First-principles data

Sn5Te6 (tin telluride) (space group R-3m)
functional: rev-vdW-DF2
unit-cell volume (hexagonal axes, 33 atoms): 1061 Å³